{"compound": "rhombohedral Ag5Sr2Zn12", "space_group": "R-3m", "method": "DFT (r2SCAN)", "bare plasma frequency ωpl [eV]": 4.58, "root mean square (RMS) electron velocity on the Fermi surface [×10⁵ m/s]": 5.87, "ρ0 × λ [×10⁻¹⁶ Ω m²]": 15.5, "ħω_p,min [eV]": 4.38, "maximum plasma frequency [eV]": 4.97, "resistivity × MFP along the best axis [×10⁻¹⁶ Ω m²]": 13.7}
{"compound": "CoGeIrO6", "space_group": "P-31c", "method": "r2SCAN+U shifted to the HSE06 gap", "calculated blueshift of the absorption onset from the bandgap [eV]": 0.12, "direct-transition absorption onset at α = 10 × 10⁴ cm⁻¹ [eV]": 1.58, "α at 589 nm (direct transitions only) [per μm]": 49, "photovoltaic efficiency limit of a 0.5 μm film from direct optical transitions [%]": 28.9}
{"compound": "hexagonal Al12Pt7Sr2", "space_group": "P-6", "method": "DFT (r2SCAN)", "density ρ [g/cm³]": 8.53, "formation energy ΔEcp relative to the most competing phases [meV per atom]": 14, "cohesive energy (E_coh) [eV/atom]": 5.12, "N(EF) [per eV per atom]": 0.34}
{"compound": "ScRhSn", "space_group": "P-62m", "method": "DFT (r2SCAN)", "remark": "metallic, and in good metals electrons carry most of the heat", "B/G": 2.76, "speed of sound (longitudinal) [km/s]": 4.87, "vt [km/s]": 2.41, "average elastic wave velocity vm [km/s]": 2.70, "θD [K]": 303, "minimal lattice thermal conductivity (k_min) [W m-1 K-1]": 0.77}
{"compound": "tetragonal As4Nb2Si4TaW", "space_group": "I4mm", "system": "on the lattice of TaWNb2Si4P4", "method": "PET-OMat-S (machine-learned potential)", "elastic stiffness constant C44 [GPa]": 114.8, "Hill-averaged Poisson ratio": 0.266, "polycrystalline longitudinal elastic wave velocity vl [km/s]": 6.496, "polycrystalline shear wave velocity [km/s]": 3.666, "θD from elastic constants [K]": 492.2}
{"compound": "La on BP(001)", "method": "r2SCAN with HSE06 band edges", "remark": "this method failed a lab check: a barrier's change between two contacts on one III–V crystal; this method failed a lab check: a barrier's change between two nitrides or other such compounds on Si or Ge", "Schottky barrier Φn [eV]": 0.831, "Schottky barrier Φp [eV]": 1.12}
{"compound": "ZrC (100)/InP (110)", "method": "r2SCAN+rVV10", "remark": "this method failed a lab check: work of separation", "work of separation W_sep [J/m^2]": 0.983}
{"compound": "ScPd3 (100)/RuS2 (100)", "method": "r2SCAN+rVV10", "remark": "this method failed a lab check: work of separation", "work of separation W_sep [J/m^2]": 2.46}
{"compound": "tetragonal GeTi2", "space_group": "I4/mmm", "method": "rSCAN", "remark": "doubtful: it includes the strain energy of another functional's geometry", "formation enthalpy [eV/atom]": -0.5}
{"compound": "monoclinic Cl2I4PtRb2", "space_group": "C2/m", "method": "r2SCAN+rVV10", "formation enthalpy [eV/atom]": -1.1}
{"compound": "hexagonal BaIr3Si2", "space_group": "P6/mmm", "method": "DFT (r2SCAN)", "(ρλ)_max (worst transport axis) [×10⁻¹⁶ Ω m²]": 35.1}
{"compound": "monoclinic Br2ClCr", "space_group": "C2/m", "method": "r2SCAN+U+rVV10", "stiffness coefficient c46 [GPa]": -0.9}